Calculated properties

r2SCAN meta-GGA run on Y2Sc6Sb3As5 in Imm2 finished: energy of mixing from YSc3Sb4 and YSc3As4 in the Cmmm structure = 62.08 meV/atom